Simulation summary

At the r²SCAN+rVV10 level, F-43m TiCoSb(110) on P21/c As2Se3(010) shows a separation work of 1.47 J m⁻², a shortest nearest-neighbor distance across the interface of 2.33 Å and an interface dipole potential step ΔV of -0.99 eV.
At the r²SCAN+rVV10 level, a film of germanium(111) [Fd-3m] on chromium germanium telluride (0001) [R-3] shows a separation work of 0.616 J m⁻², a shortest nearest-neighbor distance across the interface of 3.31 Å and an interface dipole potential step ΔV of 0.417 eV.
According to r²SCAN+rVV10, a film of zirconia(210) [Pca2<sub>1</sub>] on yttrium tantalate (001) [P2/c] has a separation work of 1.85 J m⁻², a shortest nearest-neighbor distance across the interface of 2.14 Å and an interface dipole potential step ΔV of -0.548 eV.
At the r²SCAN+rVV10 level, a film of lanthanum(0001) [P6<sub>3</sub>/mmc] on lithium niobate (11-20) [R3c] (remark: this method failed a lab check: work of separation) shows a separation work of 2.12 J m⁻².